Compound, Space group, System, Functional, Remark, Result
orthorhombic NiPtZn6, "Fmmm, no. 69", -, r²SCAN, -, partial DOS of Ni 3d states at EF per eV and Ni atom 0.49; partial DOS of Pt 5d states at EF per eV and Pt atom 0.18; partial DOS of Zn 3d states at EF per eV and Zn atom 0.008
RaCu2Cl6, Immm, -, HSE06, doubtful: it relaxed to a cell whose proportions differ from the given one's by over 8%, lowest q = 0 optical phonon frequency ν_opt (minus sign if imaginary) 22.89 cm-1
orthorhombic ordered Cd0.75Zn0.25Se, "Amm2, no. 38", -, PBEsol, -, average volume per atom 27 Å³ per atom
rhombohedral ZnCrF6, "R-3, no. 148", uniaxial [0001] strain of +2.4%, r²SCAN, -, lowest q = 0 optical phonon frequency ν_opt (minus sign if imaginary) 125.3 cm-1